Calculated properties

formula; symmetry; experiment; theory; result
SrFe3(P2O7)2; P21/c; -; r²SCAN+U; "highest mode slope 5.8 cm-1/GPa; highest mode Gruneisen parameter 0.45; least Gruneisen parameter of modes from 50 cm-1 0.18; bulk modulus 94 GPa"
chalcopyrite AgGaS2; -; band gap = 2.62 eV (298 K); CAM-B3LYP; "computed widest gap near the Fermi level 4.907 eV; computed gap between filled and empty levels 4.907 eV"